When AuC₄N₄Na₃ (space group R3c) is calculated with PET-OMat-S (machine-learned potential), the cell volume V (hexagonal axes, 72 atoms) is 1228 Å³ and the volume per atom is 17.06 Å³.

We ran r2SCAN+U on Ba₂Cs₂F₁₂V₃ (space group P3̄) and found that its cell volume V (19 atoms) is 304.8 Å³.

We ran hybrid DFT (HSE06) on CdMgSe₃Zn (space group P3m1) and found that its cell volume V (Z = 1) is 156.8 Å³.

When C₁₇H₁₄ClFN₂O (space group P1̄) is calculated with r2SCAN+rVV10, the cell volume V (Z = 2) is 705.6 Å³.

We ran DFT (r2SCAN) on C₃P₃Ta₂Ti₄ (space group C2/c) and found that its cell volume V (Z = 4) is 617.3 Å³.

When SrPbZnWO6 (space group I-4) is calculated with DFT (PBEsol), the cell volume V is 249.6 Å³ and the number of atoms in the cell is 20.

When chalcopyrite BeSiAs2 (space group I-42d) is calculated with r2SCAN+D4, the cell volume V is 300.2 Å³, the number of formula units Z is 4 and the volume per atom is 18.76 Å³.

When hcp Pt (space group P6₃/mmc) is calculated with GFN1-xTB (tight binding) (remark: doubtful: it relaxed to a cell whose proportions differ from the given one's by over 8%), the cell volume V is 35.25 Å³, the number of atoms in the cell is 2 and the volume per atom is 17.63 Å³.

We ran DFT (r2SCAN) on CaLa2Pd9 (space group R-3m) and found that its cell volume V (hexagonal axes, Z = 3) is 684.0 Å³.

When BaMg4Ga2Sn (space group P4/mmm) is calculated with DFT (r2SCAN), the cell volume V (Z = 1) is 205.9 Å³.

When BiFMg₁₆O₃₁Si₇ (space group Cm) is calculated with r2SCAN0, the cell volume V (Z = 2) is 1088 Å³ and the volume per atom is 9.710 Å³.

We ran MACE-MPA-0 (machine-learned potential) on BaCu₂Ga₂ (space group P4/nmm) and found that its cell volume V (10 atoms) is 209.2 Å³.

We ran MACE-MPA-0 (machine-learned potential) on TiPd2Zn (space group P4/mmm) and found that its cell volume V is 60.41 Å³ and its number of formula units Z is 1.

We ran MACE-MPA-0 (machine-learned potential) on Al₃Co₆MoTa₂ (space group P4/mmm) and found that its cell volume V is 153.1 Å³ and its number of formula units Z is 1.

When Al2Ge2O7 (space group C2/c) is calculated with DFT (r2SCAN), the cell volume V is 505.1 Å³ and the number of formula units Z is 4.

We ran CHGNet 0.3.0 (machine-learned potential) on Ag₃O₄ (space group P2₁/c) and found that its cell volume V (Z = 2) is 194.9 Å³ and its volume per atom is 13.92 Å³.

We ran hybrid DFT (HSE06) on C₄CrHfZr₂ (space group C2/m) and found that its cell volume V (Z = 2) is 190.2 Å³.

When CaNi₂Sb₂ (space group P4/nmm) is calculated with DFT (r2SCAN), the cell volume V (10 atoms) is 197.4 Å³ and the volume per atom is 19.74 Å³.

We ran PET-OMat-S (machine-learned potential) on Zn4TaNbN6 (space group Cm) and found that its cell volume V (24 atoms) is 312.3 Å³.

We ran DFT (PBEsol) on Sc3TiN4 (space group Cmmm) and found that its cell volume V (Z = 2) is 169.0 Å³ and its volume per atom is 10.56 Å³.

We ran DFT (r2SCAN) on B₃Ba₇BrO₁₃Si (space group P6₃mc) and found that its cell volume V (50 atoms) is 820.5 Å³ and its volume per atom is 16.41 Å³.

When cristobalite-type BPO4 (space group I-4) is calculated with MACE-MPA-0+D3(BJ) (machine-learned potential), the cell volume V is 127.2 Å³ and the number of atoms in the cell is 12.

We ran DFT (r2SCAN) on Al₃Co₂ (space group I4/mmm) and found that its cell volume V is 121.9 Å³, its number of formula units Z is 2 and its volume per atom is 12.19 Å³.

When BrClCu₂ (space group Cm) is calculated with PET-OMAD-S (machine-learned potential), the cell volume V is 481.8 Å³, the number of formula units Z is 6 and the volume per atom is 20.07 Å³.

When AgAuSc (space group I4mm) is calculated with PET-MAD-S 1.6 (machine-learned potential), the cell volume V is 110.8 Å³ and the number of atoms in the cell is 6.

We ran DFT (r2SCAN) on AsCoS (space group Pmn2₁) and found that its cell volume V is 88.16 Å³ and its number of atoms in the cell is 6.

When Hg₂S₃SeZn₂ (space group P3m1) is calculated with PBE+D3, the cell volume V is 188.1 Å³ and the number of atoms in the cell is 8.

We ran hybrid DFT (HSE06) on AsGaNiO₅ (space group C2/c) and found that its cell volume V (32 atoms) is 365.8 Å³.

We ran DFT-LDA on stannite Cu2CdSnSe4 (space group I-42m) and found that its cell volume V (16 atoms) is 371.4 Å³ and its volume per atom is 23.21 Å³.

We ran rSCAN on CuPdZn₂ (space group Fm3̄m) and found that its cell volume V is 213.3 Å³, its number of atoms in the cell is 16 and its volume per atom is 13.33 Å³.

We ran DFT (r2SCAN) on MnN₈Na₄Np₃ (space group P1̄) and found that its cell volume V is 221.8 Å³ and its number of formula units Z is 1.

When GeK₆NaO₈V (space group P2₁) is calculated with hybrid DFT (HSE06), the cell volume V (34 atoms) is 630.4 Å³ and the volume per atom is 18.54 Å³.